Calculated properties

- cubic ordered Mg<sub>0.25</sub>Zn<sub>0.75</sub>Se [P-43m]: DFT-r2SCAN orientationally averaged coefficient of linear thermal expansion α<sub>L</sub> at 300 K from fully quasiharmonic r²SCAN calculations 7.7 ×10⁻⁶ K⁻¹, absolute ratio of negative- to positive-Grüneisen mode contributions to thermal expansion at 300 K, calculated with r²SCAN 18 %, thermoelastic relaxation strength at 300 K (r2SCAN) 5.45 parts per thousand
- orthorhombic strontium tin arsenide (Sr<sub>5</sub>Sn<sub>2</sub>As<sub>6</sub>) [Pbam]: r²SCAN+rVV10 orientationally averaged coefficient of linear thermal expansion α<sub>L</sub> at 300 K from fully quasiharmonic r²SCAN calculations 14.2 ×10⁻⁶ K⁻¹, absolute ratio of negative- to positive-Grüneisen mode contributions to thermal expansion at 300 K, calculated with r²SCAN 0.00 %